First-principles data

With DFT-r2SCAN, we obtain for orthorhombic YMg14Si (Amm2) a unit cell volume (32 atoms) of 719.0 Å³ and a volume per atom of 22.47 Å³. With DFT-r2SCAN, we obtain for cubic MgIn3O (Pm-3m) a unit cell volume of 110.9 Å³, a number of atoms in the cell of 5 and a volume per atom of 22.18 Å³.